{"compound": "ZnNi6Y12", "space_group": "#204", "method": "r²SCAN", "formation energy [eV/atom]": -0.3}